formula	symmetry	functional	result
Br₈Li₂SnTh	P1̄, No. 2	r2SCAN+rVV10	magnitude of the Th quadrupole coupling constant 1439 MHz; highest ν_NQR(Th) 418 MHz; Sn-site Vzz -7.98 ×10²¹ V/m²; Sn-site field-gradient asymmetry parameter 0.75
Ba2Pt3SbO12	R-3m	DFT (r2SCAN)	magnitude of the Sb quadrupole coupling constant 27.9 MHz; highest ν_NQR(Sb) 8.36 MHz
Sc5Ni2Ge	I4/mcm	DFT (r2SCAN)	magnitude of the Ge quadrupole coupling constant 2.88 MHz; highest ν_NQR(Ge) 0.481 MHz
BaGa₂Se₆Sn	C2/c, No. 15	r2SCAN+rVV10	magnitude of the Ga quadrupole coupling constant 15.8 MHz; highest ν_NQR(Ga) 8.05 MHz; Sn-site Vzz 14.2 ×10²¹ V/m²; Sn-site field-gradient asymmetry parameter 0.10
CoHfZn₁₁	C2/m, No. 12	DFT (r2SCAN)	magnitude of the Co quadrupole coupling constant 35.7 MHz; highest ν_NQR(Co) 7.56 MHz
Cs2KAm2Si4O14	Cmmm	DFT (r2SCAN)	magnitude of the K quadrupole coupling constant 1.57 MHz; highest ν_NQR(K) 0.874 MHz; Si-site Vzz 2.37 ×10²¹ V/m²; Si-site field-gradient asymmetry parameter 0.93
LuNiAl4	Cmcm	DFT (r2SCAN)	magnitude of the Ni quadrupole coupling constant 8.04 MHz; highest ν_NQR(Ni) 4.52 MHz
Y2SeBr2	R-3m	r2SCAN+rVV10	magnitude of the Br quadrupole coupling constant 5.40 MHz; highest ν_NQR(Br) 2.70 MHz
NiRhScSi₂	I4̄m2, No. 119	DFT (r2SCAN)	magnitude of the Ni quadrupole coupling constant 2.21 MHz; highest ν_NQR(Ni) 1.11 MHz; Rh-site Vzz -0.40 ×10²¹ V/m²; Rh-site field-gradient asymmetry parameter 0.00; Si-site Vzz -0.68 ×10²¹ V/m²; Si-site field-gradient asymmetry parameter 0.70
Ba₂BiCu₄O₈	Cmmm, No. 65	r2SCAN+U	magnitude of the Bi quadrupole coupling constant 49.2 MHz; highest ν_NQR(Bi) 8.11 MHz
B₂Ba₂O₆V	C2/m, No. 12	r2SCAN+U	magnitude of the V quadrupole coupling constant 1.92 MHz; highest ν_NQR(V) 0.410 MHz; B-site Vzz 2.63 ×10²¹ V/m²; B-site field-gradient asymmetry parameter 0.00; magnitude of the B quadrupole coupling constant 2.58 MHz; highest ν_NQR(B) 1.29 MHz
KRbTe₅	Cm, No. 8	r2SCAN+rVV10	magnitude of the K quadrupole coupling constant 1.14 MHz; highest ν_NQR(K) 0.589 MHz